First-principles data

We ran r2SCAN on MgCu4ZnGa2 (space group P4/mmm) and found that its volume-specific absorption cross-section σ_abs/V of a small sphere in H₂O (400–700 nm) is 11 μm²/μm³ and its volume-specific absorption cross-section σ_abs/V of a small sphere in H₂O (700–1350 nm) is 6.3 μm²/μm³.
When V4WMo3 (space group Pmmm) is calculated with r2SCAN, the volume-specific absorption cross-section σ_abs/V of a small sphere in H₂O (400–700 nm) is 10 μm²/μm³ and the volume-specific absorption cross-section σ_abs/V of a small sphere in H₂O (700–1350 nm) is 4.2 μm²/μm³.
When orthorhombic Sc₆AuGa₅ (space group Cmmm) is calculated with r2SCAN, the volume-specific absorption cross-section σ_abs/V of a small sphere in H₂O (400–700 nm) is 15 μm²/μm³ and the volume-specific absorption cross-section σ_abs/V of a small sphere in H₂O (700–1350 nm) is 4.2 μm²/μm³.
When tetragonal ErZrSb (space group I4/mmm) is calculated with r2SCAN, the volume-specific absorption cross-section σ_abs/V of a small sphere in H₂O (400–700 nm) is 16 μm²/μm³ and the volume-specific absorption cross-section σ_abs/V of a small sphere in H₂O (700–1350 nm) is 8.0 μm²/μm³.
We ran r2SCAN on hexagonal Er₅Pt₃ (space group P6₃/mcm) and found that its volume-specific absorption cross-section σ_abs/V of a small sphere in H₂O (400–700 nm) is 21 μm²/μm³ and its volume-specific absorption cross-section σ_abs/V of a small sphere in H₂O (700–1350 nm) is 4.8 μm²/μm³.
When trigonal AgTi₃S₆ (space group P3̄1c) is calculated with r2SCAN, the volume-specific absorption cross-section σ_abs/V of a small sphere in H₂O (400–700 nm) is 15 μm²/μm³ and the volume-specific absorption cross-section σ_abs/V of a small sphere in H₂O (700–1350 nm) is 5.1 μm²/μm³.
We ran r2SCAN on hexagonal Ca₃Rh₉Sn₃Si₂ (space group P6̄2m) and found that its volume-specific absorption cross-section σ_abs/V of a small sphere in H₂O (400–700 nm) is 18 μm²/μm³ and its volume-specific absorption cross-section σ_abs/V of a small sphere in H₂O (700–1350 nm) is 5.1 μm²/μm³.
When tetragonal SrZn₂Ge₂ (space group I4/mmm) is calculated with r2SCAN, the volume-specific absorption cross-section σ_abs/V of a small sphere in H₂O (400–700 nm) is 19 μm²/μm³ and the volume-specific absorption cross-section σ_abs/V of a small sphere in H₂O (700–1350 nm) is 4.4 μm²/μm³.
We ran r2SCAN on Mg4Rh7Ge6 (space group Im-3m) and found that its volume-specific absorption cross-section σ_abs/V of a small sphere in H₂O (400–700 nm) is 14 μm²/μm³ and its volume-specific absorption cross-section σ_abs/V of a small sphere in H₂O (700–1350 nm) is 5.9 μm²/μm³.
When tetragonal PdCu₂Zn₅ (space group I4/mmm) is calculated with r2SCAN, the volume-specific absorption cross-section σ_abs/V of a small sphere in H₂O (400–700 nm) is 23 μm²/μm³ and the volume-specific absorption cross-section σ_abs/V of a small sphere in H₂O (700–1350 nm) is 1.5 μm²/μm³.
We ran r2SCAN on tetragonal Ca₅Ga (space group P4/mmm) and found that its volume-specific absorption cross-section σ_abs/V of a small sphere in H₂O (400–700 nm) is 62 μm²/μm³ and its volume-specific absorption cross-section σ_abs/V of a small sphere in H₂O (700–1350 nm) is 5.6 μm²/μm³.
We ran r2SCAN on tetragonal ScIrCuSi₂ (space group I4̄m2) and found that its volume-specific absorption cross-section σ_abs/V of a small sphere in H₂O (400–700 nm) is 20 μm²/μm³ and its volume-specific absorption cross-section σ_abs/V of a small sphere in H₂O (700–1350 nm) is 5.9 μm²/μm³.
We ran r2SCAN on tetragonal Ca₃Pd₂Pt (space group P4/mmm) and found that its volume-specific absorption cross-section σ_abs/V of a small sphere in H₂O (400–700 nm) is 35 μm²/μm³ and its volume-specific absorption cross-section σ_abs/V of a small sphere in H₂O (700–1350 nm) is 3.6 μm²/μm³.
We ran r2SCAN on Zr2Cu3 (space group P4/nmm) and found that its volume-specific absorption cross-section σ_abs/V of a small sphere in H₂O (400–700 nm) is 14 μm²/μm³ and its volume-specific absorption cross-section σ_abs/V of a small sphere in H₂O (700–1350 nm) is 4.5 μm²/μm³.
We ran r2SCAN on orthorhombic SrCu₂In₅ (space group Immm) and found that its volume-specific absorption cross-section σ_abs/V of a small sphere in H₂O (400–700 nm) is 12 μm²/μm³ and its volume-specific absorption cross-section σ_abs/V of a small sphere in H₂O (700–1350 nm) is 2.9 μm²/μm³.
When rhombohedral ScZr₂Ir₄Zn (space group R3̄m) is calculated with r2SCAN, the volume-specific absorption cross-section σ_abs/V of a small sphere in H₂O (400–700 nm) is 13 μm²/μm³ and the volume-specific absorption cross-section σ_abs/V of a small sphere in H₂O (700–1350 nm) is 5.9 μm²/μm³.
When hexagonal YMgZn (space group P6₃/mmc) is calculated with r2SCAN, the volume-specific absorption cross-section σ_abs/V of a small sphere in H₂O (400–700 nm) is 16 μm²/μm³ and the volume-specific absorption cross-section σ_abs/V of a small sphere in H₂O (700–1350 nm) is 9.5 μm²/μm³.
When orthorhombic LaGaAl₂ (space group Ama2) is calculated with r2SCAN, the volume-specific absorption cross-section σ_abs/V of a small sphere in H₂O (400–700 nm) is 13 μm²/μm³ and the volume-specific absorption cross-section σ_abs/V of a small sphere in H₂O (700–1350 nm) is 3.4 μm²/μm³.
We ran r2SCAN on rhombohedral SrPd₂In (space group R3̄m) and found that its volume-specific absorption cross-section σ_abs/V of a small sphere in H₂O (400–700 nm) is 32 μm²/μm³ and its volume-specific absorption cross-section σ_abs/V of a small sphere in H₂O (700–1350 nm) is 8.4 μm²/μm³.
We ran r2SCAN on orthorhombic Ni₅Ru (space group Cmmm) and found that its volume-specific absorption cross-section σ_abs/V of a small sphere in H₂O (400–700 nm) is 11 μm²/μm³ and its volume-specific absorption cross-section σ_abs/V of a small sphere in H₂O (700–1350 nm) is 2.8 μm²/μm³.
When tetragonal Ba₂PdAg₃Sb₄ (space group P4̄m2) is calculated with r2SCAN+rVV10, the volume-specific absorption cross-section σ_abs/V of a small sphere in H₂O (400–700 nm) is 19 μm²/μm³ and the volume-specific absorption cross-section σ_abs/V of a small sphere in H₂O (700–1350 nm) is 11 μm²/μm³.
We ran r2SCAN on MgPt2In3 (space group Pmc21) and found that its volume-specific absorption cross-section σ_abs/V of a small sphere in H₂O (400–700 nm) is 15 μm²/μm³ and its volume-specific absorption cross-section σ_abs/V of a small sphere in H₂O (700–1350 nm) is 4.3 μm²/μm³.
When cubic AuInSn (space group F4̄3m) is calculated with r2SCAN, the volume-specific absorption cross-section σ_abs/V of a small sphere in H₂O (400–700 nm) is 11 μm²/μm³ and the volume-specific absorption cross-section σ_abs/V of a small sphere in H₂O (700–1350 nm) is 3.8 μm²/μm³.
We ran r2SCAN on MgPdTe (space group F-43m) and found that its volume-specific absorption cross-section σ_abs/V of a small sphere in H₂O (400–700 nm) is 6.5 μm²/μm³ and its volume-specific absorption cross-section σ_abs/V of a small sphere in H₂O (700–1350 nm) is 3.4 μm²/μm³.
When tetragonal CaYNi₄P₄ (space group P4/mmm) is calculated with r2SCAN, the volume-specific absorption cross-section σ_abs/V of a small sphere in H₂O (400–700 nm) is 18 μm²/μm³ and the volume-specific absorption cross-section σ_abs/V of a small sphere in H₂O (700–1350 nm) is 7.8 μm²/μm³.
We ran r2SCAN on rhombohedral SrY(BO₃)₂ (space group R3̄) and found that its volume-specific absorption cross-section σ_abs/V of a small sphere in H₂O (400–700 nm) is 3.0 μm²/μm³ and its volume-specific absorption cross-section σ_abs/V of a small sphere in H₂O (700–1350 nm) is 11 μm²/μm³.
When tetragonal LaMgGa₃ (space group I4̄m2) is calculated with r2SCAN, the volume-specific absorption cross-section σ_abs/V of a small sphere in H₂O (400–700 nm) is 11 μm²/μm³ and the volume-specific absorption cross-section σ_abs/V of a small sphere in H₂O (700–1350 nm) is 4.7 μm²/μm³.
We ran r2SCAN on Sm2CdGe2 (space group P4/mbm) and found that its volume-specific absorption cross-section σ_abs/V of a small sphere in H₂O (400–700 nm) is 11 μm²/μm³ and its volume-specific absorption cross-section σ_abs/V of a small sphere in H₂O (700–1350 nm) is 4.6 μm²/μm³.
We ran r2SCAN on orthorhombic Mg₆Pd₅In (space group Immm) and found that its volume-specific absorption cross-section σ_abs/V of a small sphere in H₂O (400–700 nm) is 28 μm²/μm³ and its volume-specific absorption cross-section σ_abs/V of a small sphere in H₂O (700–1350 nm) is 1.8 μm²/μm³.
When orthorhombic tantalum(IV) oxide (space group Pbca) is calculated with r2SCAN, the volume-specific absorption cross-section σ_abs/V of a small sphere in H₂O (400–700 nm) is 17 μm²/μm³ and the volume-specific absorption cross-section σ_abs/V of a small sphere in H₂O (700–1350 nm) is 1.7 μm²/μm³.
We ran r2SCAN on LaNiPtAl2 (space group P4/nmm) and found that its volume-specific absorption cross-section σ_abs/V of a small sphere in H₂O (400–700 nm) is 23 μm²/μm³ and its volume-specific absorption cross-section σ_abs/V of a small sphere in H₂O (700–1350 nm) is 5.8 μm²/μm³.
We ran r2SCAN on tetragonal BaRhIrB₂ (space group I4̄m2) and found that its volume-specific absorption cross-section σ_abs/V of a small sphere in H₂O (400–700 nm) is 15 μm²/μm³ and its volume-specific absorption cross-section σ_abs/V of a small sphere in H₂O (700–1350 nm) is 8.1 μm²/μm³.